Calculated properties

At the r2SCAN meta-GGA level, Ta$_{2}$SnZnO$_{8}$ in P2 shows a formation energy from the elements of -2.56 eV/atom.

At the r2SCAN meta-GGA level, Mn$_{2}$ScB$_{2}$ in I4/mmm (NSP calculation) shows a formation energy from the elements of -0.33 eV/atom.